First-principles data

compound	space group	method	result
B2 MgLi	-	MACE-MPA-0 (machine-learned potential)	unit cell volume (Z = 1) 40.63 Å³
orthorhombic MoO$_2$Cl$_2$	No. 42	r2SCAN+rVV10	unit cell volume (20 atoms) 417.2 Å³
monoclinic ordered SrTe$_{0.8}$Se$_{0.2}$	No. 12	r2SCAN meta-GGA	cell volume V (20 atoms) 725.8 Å³
cubic ZrTiF$_6$	No. 225	r2SCAN+U	cell volume V 564.2 Å³; number of formula units Z 4; volume per atom 17.63 Å³
chalcopyrite AgAlSe$_2$	No. 122	r2SCAN+D4	unit cell volume 389.0 Å³; number of formula units Z 4
orthorhombic SnF$_2$	No. 60	r2SCAN meta-GGA	volume of the conventional unit cell 209.8 Å³; number of atoms in the cell 12
orthorhombic PbSn$_2$Se$_3$	No. 36	r2SCAN+rVV10	unit cell volume (Z = 4) 662.4 Å³
tetragonal PdAu$_6$Sn	No. 139	r2SCAN+D3(BJ)-ATM	volume of the unit cell (16 atoms) 280.1 Å³; volume per atom 17.50 Å³